Calculated properties

[r2SCAN+U] FeO in P21/c (remark: not an altermagnet): spin polarisation of a current along its best direction = 0.00 %, largest altermagnetic splitting = 0.00 eV, mean altermagnetic splitting = 0.000 eV
[DFT-r2SCAN] CeCoC in P2₁/c (remark: not an altermagnet): spin polarisation of a current along its best direction = 0.00 %, largest altermagnetic splitting = 0.00 eV, mean altermagnetic splitting = 0.000 eV